DFT results

| compound | space group | system | theory | remark | result |
|---|---|---|---|---|---|
| HfTiCSi | Pm, #6 | biaxial ε_∥ = +3%, (100) plane | r2SCAN | - | theoretical bandgap energy 0.00 eV |
| VNi | P4/mmm, #123 | - | PBEsol+DMFT at 600 K with a fixed double counting, paramagnetic | - | DMFT spectral gap in the paramagnetic state 0.0 eV; m*/m_band (DMFT) 1.35; Sommerfeld coefficient γ per formula unit from DMFT 6.0 mJ/(mol K²); largest equal-time local moment along one axis in DMFT 1.89 Bohr magnetons; maximum persistent local magnetic moment along one axis in the paramagnetic state (DMFT) 0.22 Bohr magnetons |
| Nb | Im-3m | neutral Nb vacancy, Nb-rich | r2SCAN | - | unrelaxed defect formation energy 3.27 eV; change in net magnetic moment 0.0 Bohr magnetons |
| YCo2Ge | Cmcm, #63 | - | HSE06 | doubtful: it includes the strain energy of another functional's geometry | formation enthalpy -0.30 eV per atom |
| Ir2Ge5 | C2/c, #15 | - | r2SCAN | - | formation enthalpy -0.15 eV per atom |
| MnV2O5 | Cmcm, #63 | - | Boltzmann equation in r2SCAN | without scattering by spins | κ_L anisotropy (max/min) at room temperature from the r²SCAN phonon BTE 1.06; lowest principal lattice thermal conductivity at room temperature from the phonon Boltzmann equation with r2SCAN force constants 9.23 W m⁻¹ K⁻¹; mean κ_lat at room temperature obtained by solving the phonon Boltzmann equation with r2SCAN force constants 9.47 W m⁻¹ K⁻¹ |
| In2O3–GeO2 glass (77 mol% In2O3, 23 mol% GeO2) | - | - | r2SCAN with HSE06's shift | a learned potential made the glass | RI at 633 nm 2.088 |
| CaGa | Pnma, #62 | - | r2SCAN | - | atomic volume 26.3 Å³ per atom |
| Ca6Zn5Ge | Cmmm, #65 | - | r2SCAN | - | elastic constant C44 37.1 GPa; elastic constant C55 37.3 GPa; elastic constant C66 16.6 GPa |
| Ge3C | P-3m1, #164 | - | GFN1-xTB (tight binding) | - | B_0 95 GPa |
| ScNi2Al2 | P4/nmm, #129 | - | HSE06 | - | N(E) within ~0.4 eV of E_F 0.469 states/eV per atom |
| Ta3Mn | P4/mmm, #123 | - | PBEsol | - | Debye temperature Θ_D from the average sound velocity 269.5 K |
| Zn2SiO5 | Imm2 | - | r2SCAN | signs depend on the cell's orientation | lattice-mediated part of the Pockels coefficient r13 0.37 pm/V; lattice-mediated part of the Pockels coefficient r42 -0.14 pm/V; lattice-mediated part of the Pockels coefficient r33 0.18 pm/V; lattice-mediated part of the Pockels coefficient r51 -0.50 pm/V; lattice-mediated part of the Pockels coefficient r23 0.31 pm/V |
| Cs2CrNp2Se6 | C2/m | - | r2SCAN+rVV10 | - | Cr atomic magnetic moment μ(Cr) 3.06 Bohr magnetons |
| Pnma CaSnO3(001) covered by Fm-3m TaC(100) | - | - | r2SCAN+rVV10 | - | shortest nearest-neighbor distance across the interface 1.93 Å; interfacial dipole -0.39 eV |
| MnFe | Pmmn | - | r2SCAN | - | B_0 120 GPa |
| Sr3Co2O4Cl2 | I4/mmm, #139 | - | r2SCAN+U shifted to the HSE06 gap | - | refractive index extrapolated to infinite wavelength 1.96; ion-clamped dielectric constant 3.84; real part of the complex refractive index at 589 nm 2.02; Δn(λ → ∞) 0.031; birefringence Δn at 589 nm 0.040; reciprocal dispersive power 21 |
| CaScO(BO3) | Pnma, #62 | conduction electrons | r2SCAN + SOC | - | maximum power factor divided by relaxation time at room temperature 6.5 ×10¹⁰ W/(m K² s); maximum power factor divided by relaxation time at 600 K 8.1 ×10¹⁰ W/(m K² s); maximum power factor divided by relaxation time at 900 K 8.7 ×10¹⁰ W/(m K² s) |
| NaCl-type erbium monoantimonide | - | - | r2SCAN+rVV10 | - | Im ε_inter at ħω = 3 eV 11; Im ε_inter at ħω = 5 eV 13 |
| Al substituting for Si at the WSi2(110)/Si(111) interface | - | areal density 1.95 × 10¹⁴ cm⁻² | r2SCAN | an idealized interface; this method failed its lab check | electron Schottky barrier height shift, doped minus undoped 0.15 eV |
| KCoFe2Cl8 | P1, #1 | - | HSE06 | - | largest unsigned sphere-projected magnetic moment among iron sites 3.92 Bohr magnetons; largest unsigned sphere-projected magnetic moment among cobalt sites 2.64 Bohr magnetons; largest unsigned sphere-projected magnetic moment among chlorine sites 0.17 Bohr magnetons |
| Ti3MoRu3Co | P4mm, #99 | - | HSE06 | - | N(E) within ~0.2 eV of E_F 0.287 states/eV per atom; electron spin polarization in an energy window around E_F 9.32 %; maximum atom-resolved spin moment 1.974 Bohr magnetons |
| AgGaSiO4 | I-4 | - | r2SCAN | - | shear modulus of elasticity 28.4 GPa; modulus of elasticity in tension 76.9 GPa; Poisson coefficient 0.35; calculated density 4.58 g/cm^3; B 87.0 GPa; universal elastic anisotropy (A_U) 0.30 |
| Sr3Ga2O6 | I4/mmm | interstitial Sr, in the growth that favours it most | r2SCAN with HSE06 band edges | further charges may be stable | midgap formation energy 2.81 eV |